Computed values

r2SCAN+rVV10 run on anti-ThCr2Si2-type Gd₂BiO₂ (001) grown on cubic NaCl (100), lattice match 2 (remark: this method failed a lab check: work of separation) finished: work of separation = 0.209 J/m²